DFT results

formula  space group  functional  formation energy per atom [eV atom⁻¹]  experimental value
orthorhombic Ga$_2$AlInP$_4$  Amm2, orthorhombic  hybrid DFT (HSE06)  -0.50  -
post-perovskite CaPtO$_3$  -  vdW-DF-cx  -1.73  -
trigonal Ba$_6$PtAgIn  P312, trigonal  DFT (r2SCAN)  -0.37  -
Hf4C3Bi2  R-3m  DFT (r2SCAN)  -0.85  -
monoclinic Zr$_2$CoSb  P2$_1$/m, monoclinic  PET-OMat-S (machine-learned potential)  -0.56  -
hexagonal Ti$_3$NiRhIrGa$_3$  P$\bar{6}$, hexagonal  DFT (r2SCAN)  -0.78  -
rhombohedral In$_4$Al$_3$P$_2$As$_5$  R3m, rhombohedral  DFT (r2SCAN)  -0.47  -
tetragonal AlSbO$_4$  I4$_1$md, tetragonal  DFT (r2SCAN)  -2.31  -
monoclinic Ag$_2$HgSnSTe$_3$  Cm, monoclinic  DFT (r2SCAN)  -0.20  -
rhombohedral Ga$_3$AsS$_3$  R3m, rhombohedral  r2SCANh  -0.70  -
PbCd3Se2Te2  Cm  PET-OMAD-S (machine-learned potential)  -0.39  -
tetragonal HfGeO$_4$  I4$_1$/amd, tetragonal  DFT (r2SCAN)  -2.88  -
CdI2-type PdTe$_2$  -  hybrid DFT (HSE06)  -0.39  formation enthalpy = -75.75 kJ/mol (298.15 K, solution calorimetry)
Al3BiTe6  P-1, no. 2  r2SCAN+rVV10  -0.35  -
triclinic C$_6$H$_4$O$_2$N$_2$  P$\bar{1}$, triclinic  r2SCAN+rVV10  0.07  -
orthorhombic SrRh$_5$Sb$_3$  Cmcm, orthorhombic  DFT (r2SCAN)  -0.57  -